Calculated properties

Au4PbP10 (R3m) by r²SCAN shifted to the HSE06 gap -> n_∞ 3.70, electronic contribution to the dielectric constant 13.7, refractive index n (λ = 589 nm) 4.78, long-wavelength Δn 0.039, birefringence (λ = 589 nm) 0.145, lowest photon energy with direct absorption coefficient α_dir ≥ 1 μm⁻¹ 1.59 eV
MnO(SO4) (C2/c) by r²SCAN+U -> average Bader volume per Mn atom 6.7 Å³, average Bader volume per S atom 3.3 Å³, average Bader volume per O atom 13.5 Å³
KTaO3 (Pm-3m), started as P4mm by DFT (PBEsol) -> total-energy difference E − E_Pm-3m 0.00 meV atom⁻¹
Ga2AlN3 (Imm2), (010) surface by DD-RSH-CAM, as a correction to r²SCAN -> surface EA (DD-RSH-CAM) 2.70 eV, surface ionisation potential of the most stable crystal face calculated with DD-RSH-CAM 7.03 eV
orthorhombic SrSc2Te4 (Pnma) by HSE06 hybrid DFT -> computed band gap 1.08 eV
rhombohedral CsRuCl6 (R-3m) by r²SCAN+rVV10 -> energy above the hull (EAH) 9 meV atom⁻¹, cohesive energy of the solid 3.10 eV/atom, mass per unit volume 3.31 g cm⁻³
Y2ZnSe (Cmcm) by r2SCAN meta-GGA -> shear modulus 42.9 GPa, E 108 GPa, Poisson's coefficient ν 0.26, mass per unit volume 5.61 g cm⁻³, K 73.8 GPa, elastic anisotropy index Aᵁ 1.1
tetragonal Rb2NaLiS2 (P-4m2) by DFT (PBEsol) -> lowest optical phonon frequency at Γ (imaginary shown as negative) 65.93 cm^-1, lattice thermal conductivity (κ_xx + κ_yy + κ_zz)/3 at 300 K 1.036 W/m-K, κ_ph(300 K) perpendicular to the c axis 1.067 W/m-K, κ_L,c(300 K) 0.974 W/m-K, directionally averaged lattice thermal conductivity at 300 K without isotope scattering 1.038 W/m-K, mean electronic dielectric constant ε_∞ 3.754
monoclinic In8AlGaP6Sb4 (C2), +4.5% shear strain between [100] and [010] by DFT (PBEsol) -> strain energy per atom 6.046 meV atom⁻¹, τ 1.557 GPa
Pb7SnTe8 (Fm-3m) by r²SCAN+rVV10 -> electron band mass 0.21 m_e
trigonal K3NaMg2F9 (P-3m1) by HSE06 hybrid DFT -> computed band gap 0.00 eV
orthorhombic LaAuSTe (Pbcm), neutral Te self-interstitial, 32-atom cell, from the pure elements by vdW-DF-cx (remark: doubtful: it includes the strain energy of another functional's geometry) -> formation energy 1.75 eV